We ran r²SCAN+rVV10 on Sn-119 Moessbauer spectrometry of ordered CsSn0.5Ge0.5Br3 (space group Fm-3m) and found that its Sn isomer shift relative to CaSnO3 or SnO2 is 3.95 mm/s and its Sn quadrupole splitting is 0.00 mm/s.
When the 119Sn Mössbauer spectrum of HfIrCuSn (space group F-43m) is calculated with r2SCAN, the Sn isomer shift relative to CaSnO3 or SnO2 is 1.14 mm/s and the Sn quadrupole splitting is 0.00 mm/s.